DFT results

Calculations on Y<sub>3</sub>SbS [Cmcm] with r²SCAN+rVV10 yield a conventional cell volume (Z = 4) of 511.6 Å³.

Calculations on MgSi(BO<sub>3</sub>)<sub>2</sub> [R-3] with r2SCAN yield a conventional cell volume (hexagonal axes) of 245.7 Å³ and a number of formula units Z of 3.

With r2SCAN, we obtain for uranium tantalum oxide (UTa<sub>2</sub>O<sub>8</sub>) [C2/m] a conventional cell volume of 269.1 Å³ and a number of atoms in the cell of 22.

With r2SCAN, we obtain for intermetallic PtGaAl [Cmm2] a unit-cell volume of 609.5 Å³ and a number of formula units Z of 12.

With PBEsol, we obtain for ScTi2Ru4Bi [I4/mmm] a unit-cell volume (16 atoms) of 246.6 Å³.

With PBEsol, we obtain for gallium tantalum niobium oxide (Ga<sub>2</sub>TaNbO<sub>8</sub>) [Cmmm] a unit cell volume of 261.5 Å³ and a number of atoms in the cell of 24.

Calculations on scandium indium sulfide (ScIn<sub>2</sub>S<sub>4</sub>) [Imma] with MACE-MPA-0 (machine-learned potential) yield a unit cell volume (Z = 4) of 662.5 Å³.

Calculations on alpha-cristobalite SiO2 [P41212] with RPBE yield a unit cell volume (12 atoms) of 170.2 Å³ and a volume per atom of 14.18 Å³.

With PBEsol, we obtain for magnesium zirconium titanium oxide (Mg<sub>2</sub>ZrTiO<sub>6</sub>) [P4/mmm] a unit cell volume of 122.5 Å³, a number of formula units Z of 1 and a volume per atom of 12.25 Å³.

Calculations on Bi7Ga16CrS32 [I4] with r2SCAN yield a unit-cell volume (112 atoms) of 2740 Å³ and a volume per atom of 24.46 Å³.

With PET-OMat-S (machine-learned potential), we obtain for CoBi2O6 [P-31m] a conventional cell volume of 119.4 Å³ and a number of formula units Z of 1.

Calculations on Eu(NO<sub>3</sub>)(OH)<sub>2</sub> [P2<sub>1</sub>] with r²SCAN+rVV10 yield a cell volume (18 atoms) of 176.8 Å³.

Calculations on calcium cobalt boride (CaCo<sub>4</sub>B) [P6/mmm] with r2SCAN yield a unit-cell volume (Z = 2) of 151.0 Å³ and a volume per atom of 12.58 Å³.

Calculations on B1 sodium hydride with PBE+SOC yield a volume of the unit cell of 113.4 Å³ and a number of atoms in the cell of 8.

With TM, we obtain for barium platinum boride (BaPt<sub>3</sub>B) [P4mm] a unit cell volume of 85.45 Å³ and a number of atoms in the cell of 5.

Calculations on molybdenum vanadium carbide (MoVC<sub>2</sub>) [P6<sub>3</sub>/mmc] with r2SCAN yield a volume of the unit cell of 78.71 Å³ and a number of atoms in the cell of 8.